Calculated properties

- HgAs<sub>2</sub>O<sub>6</sub> in P-31m: DFT (PBEsol) unit-cell volume 104.5 Å³, number of formula units Z 1
- C<sub>12</sub>H<sub>24</sub>Cl<sub>2</sub>CuMn<sub>2</sub>N<sub>4</sub>O<sub>8</sub> in P-1: r2SCAN+rVV10 unit-cell volume (53 atoms) 504.0 Å³
- CsLiMnSe2 in I-4m2: r2SCAN+rVV10 unit-cell volume (10 atoms) 263.2 Å³
- RbHS in P2<sub>1</sub>/m: r2SCAN meta-GGA unit-cell volume 159.5 Å³, number of atoms in the cell 6, volume per atom 26.58 Å³
- NbPb<sub>2</sub>LuO<sub>6</sub> in P4/mmm: r2SCAN meta-GGA unit-cell volume (Z = 1) 143.5 Å³
- InSb<sub>2</sub>Se<sub>3</sub>S<sub>3</sub> in P2/m: r2SCAN+rVV10 unit-cell volume 445.7 Å³, number of atoms in the cell 18
- Bi<sub>2</sub>Sn<sub>2</sub>Se<sub>5</sub> in Cm: AM05 unit-cell volume 522.7 Å³, number of atoms in the cell 18, volume per atom 29.04 Å³
- PbSr<sub>4</sub>Te<sub>5</sub> in I4/m: r2SCAN+rVV10 unit-cell volume 731.2 Å³, number of formula units Z 2, volume per atom 36.56 Å³
- AlTlZrAs<sub>2</sub> in P-4m2: PET-OMat-S (machine-learned potential) unit-cell volume (Z = 1) 139.6 Å³, volume per atom 27.93 Å³
- Au<sub>3</sub>AgCs<sub>6</sub>I<sub>2</sub> in C2: DFT (PBEsol) unit-cell volume (24 atoms) 1199 Å³
- CoTe in P63/mmc: DFT (PBEsol) unit-cell volume (Z = 2) 66.83 Å³
- InAg<sub>2</sub>Mg in Fm-3m: PET-OMAD-S (machine-learned potential) unit-cell volume (Z = 4) 293.4 Å³, volume per atom 18.34 Å³
- Fr2PSe5 in P-1: r2SCAN+rVV10 unit-cell volume 572.0 Å³, number of atoms in the cell 16
- NbSnS<sub>2</sub> in P6<sub>3</sub>/mmc: r2SCAN meta-GGA unit-cell volume (Z = 2) 168.9 Å³
- CaSi<sub>3</sub> in I4/mmm: r2SCAN meta-GGA unit-cell volume 593.3 Å³, number of formula units Z 8
- Sn<sub>4</sub>NaSe<sub>8</sub> in P-3m1: r2SCAN+rVV10 unit-cell volume 361.7 Å³, number of atoms in the cell 13, volume per atom 27.82 Å³
- HfCs<sub>2</sub>F<sub>6</sub> in P-3m1: PBE0 unit-cell volume (9 atoms) 184.6 Å³
- chalcopyrite CuBSe<sub>2</sub>: DFT-LDA unit-cell volume (Z = 4) 258.3 Å³
- Lu<sub>4</sub>C<sub>3</sub> in I-43d: r2SCAN meta-GGA unit-cell volume 438.2 Å³, number of atoms in the cell 28
- ZnGe in Cm: PET-MAD-S 1.6 (machine-learned potential) unit-cell volume (Z = 4) 155.5 Å³
- ν-SmBO<sub>3</sub>: r2SCAN meta-GGA unit-cell volume 236.4 Å³, number of atoms in the cell 20, volume per atom 11.82 Å³
- PdNi in P-6m2: r2SCAN meta-GGA unit-cell volume (Z = 1) 26.19 Å³, volume per atom 13.09 Å³
- HgCa<sub>2</sub>As<sub>2</sub> in Cmc2<sub>1</sub>: HSE06 hybrid DFT unit-cell volume (Z = 4) 510.2 Å³, volume per atom 25.51 Å³
- Al<sub>2</sub>Os<sub>2</sub>FeTi in P-3m1: r2SCAN meta-GGA unit-cell volume (Z = 1) 81.72 Å³, volume per atom 13.62 Å³